Computed values

formula	symmetry	case	method	remark	result
CrB-type scandium monosilicide	-	-	DFT (PBEsol)	-	density of states within about 0.2 eV of the Fermi level 0.520 states/eV per atom; mean Fermi velocity 4.304 10⁵ m/s; Drude plasma energy (mean over directions) 3.927 eV; resistivity times mean free path, ρλ (mean over directions) 14.67 10⁻¹⁶ Ω m²
orthorhombic titanium molybdenum silicide TiMoSi₄	F222	-1% uniaxial strain along [100]	DFT (PBEsol)	-	density of states within about 0.2 eV of the Fermi level 0.353 states/eV per atom; energy relative to the unstrained cell 1.795 meV/atom; uniaxial stress, positive in tension -4.044 GPa
H-phase Ti₂AlC	-	at 5 GPa	DFT (PBE)	-	density of states within about 0.2 eV of the Fermi level 0.348 states/eV per atom
tetragonal tantalum tungsten germanide TaWGe₄	P4/mmm	-	r2SCAN meta-GGA	-	density of states within about 0.2 eV of the Fermi level 0.262 states/eV per atom; Drude plasma energy (mean over directions) 4.069 eV; Drude plasma energy (in the basal plane) 4.620 eV; Drude plasma energy (along c) 2.645 eV; resistivity times mean free path, ρλ (mean over directions) 20.05 10⁻¹⁶ Ω m²; resistivity times mean free path, ρλ (in the basal plane) 15.68 10⁻¹⁶ Ω m²
CsCl-type rhodium aluminide	-	at 1.5 GPa	DFT-LDA	-	density of states within about 0.2 eV of the Fermi level 0.265 states/eV per atom; mean Fermi velocity 5.241 10⁵ m/s
rhombohedral C2 Ge1 W1	R3m	on the lattice of WSiC2	PBEsol+SOC	-	density of states within about 0.2 eV of the Fermi level 0.311 states/eV per atom; mean Fermi velocity 4.066 10⁵ m/s
TiW2	I4/mmm	-	DFT (PBE)	-	density of states within about 0.2 eV of the Fermi level 0.979 states/eV per atom; mean Fermi velocity 4.241 10⁵ m/s
cubic intermetallic TaWTiRu	F4̄3m	-	DFT-LDA	-	density of states within about 0.2 eV of the Fermi level 0.548 states/eV per atom; mean Fermi velocity 4.727 10⁵ m/s
W2Si3Ge	Amm2	-	r2SCAN meta-GGA	-	density of states within about 0.2 eV of the Fermi level 0.083 states/eV per atom
tetragonal lanthanum ruthenium silicide LaRuSi₃	I4mm	-	DFT (PBE)	-	density of states within about 0.2 eV of the Fermi level 0.366 states/eV per atom
marcasite-type copper diselenide	-	-	DFT (PBEsol)	-	density of states within about 0.2 eV of the Fermi level 0.472 states/eV per atom; shear modulus (Hill average) 28.97 GPa; Young's modulus (Hill average) 77.59 GPa; Poisson's ratio (Hill average) 0.339; longitudinal speed of sound in a polycrystal 4.279 km/s; transverse speed of sound in a polycrystal 2.111 km/s
trigonal tungsten molybdenum carbide WMoC	P3m1	on the lattice of HfMoC	r2SCAN meta-GGA	-	density of states within about 0.2 eV of the Fermi level 0.596 states/eV per atom; mean Fermi velocity 5.618 10⁵ m/s; Drude plasma energy (mean over directions) 6.165 eV; Drude plasma energy (in the basal plane) 5.759 eV; Drude plasma energy (along c) 6.904 eV; resistivity times mean free path, ρλ (mean over directions) 8.184 10⁻¹⁶ Ω m²
tetragonal intermetallic Al₂TaRu₃	P4/mmm	-	DFT (PBE)	-	density of states within about 0.2 eV of the Fermi level 0.346 states/eV per atom
molybdenum	-	-	DFT (PBE)	-	density of states within about 0.2 eV of the Fermi level 0.621 states/eV per atom; mean Fermi velocity 7.863 10⁵ m/s
cubic intermetallic ZrIr₃	Pm3̄m	on the lattice of TiIr3	WC	-	density of states within about 0.2 eV of the Fermi level 0.599 states/eV per atom; mean Fermi velocity 5.852 10⁵ m/s
hcp zinc	P6₃/mmc	-	rSCAN	-	density of states within about 0.2 eV of the Fermi level 0.182 states/eV per atom
B2 ScRu	Pm3̄m	+1% biaxial strain in the (001) plane	DFT (PBEsol)	-	density of states within about 0.2 eV of the Fermi level 0.913 states/eV per atom; mean Fermi velocity 5.235 10⁵ m/s; Drude plasma energy (mean over directions) 7.402 eV; Drude plasma energy (in the basal plane) 7.364 eV; Drude plasma energy (along c) 7.479 eV; resistivity times mean free path, ρλ (mean over directions) 6.402 10⁻¹⁶ Ω m²
CoAl3	P4/mmm	-	DFT-LDA	-	density of states within about 0.2 eV of the Fermi level 0.428 states/eV per atom; mean Fermi velocity 5.860 10⁵ m/s; shear modulus (Hill average) 27.08 GPa; Young's modulus (Hill average) 75.28 GPa; elastic constant C11 233.0 GPa; elastic constant C12 73.69 GPa
Pb	Fd-3m	at 1.5 GPa	r2SCAN+rVV10	-	density of states within about 0.2 eV of the Fermi level 0.221 states/eV per atom; mean Fermi velocity 9.632 10⁵ m/s
NbMoCN	P3m1	-	r2SCAN meta-GGA	-	density of states within about 0.2 eV of the Fermi level 0.155 states/eV per atom; mean Fermi velocity 3.723 10⁵ m/s
β-lithium aluminide	-	at 15 GPa	DFT-LDA	doubtful	density of states within about 0.2 eV of the Fermi level 0.141 states/eV per atom
C54 TiSi2	Fddd	-0.75% uniaxial strain along [010]	DFT-LDA	-	density of states within about 0.2 eV of the Fermi level 0.352 states/eV per atom; energy relative to the unstrained cell 0.792 meV/atom; uniaxial stress, positive in tension -2.598 GPa
hcp Mg	P63/mmc	-	r2SCAN meta-GGA	-	density of states within about 0.2 eV of the Fermi level 0.388 states/eV per atom; Drude plasma energy (mean over directions) 7.381 eV; Drude plasma energy (in the basal plane) 7.167 eV; Drude plasma energy (along c) 7.793 eV; resistivity times mean free path, ρλ (mean over directions) 10.28 10⁻¹⁶ Ω m²; resistivity times mean free path, ρλ (in the basal plane) 10.71 10⁻¹⁶ Ω m²
Ti2Cd	I4/mmm	-	PW91	-	density of states within about 0.2 eV of the Fermi level 0.639 states/eV per atom; mean Fermi velocity 2.871 10⁵ m/s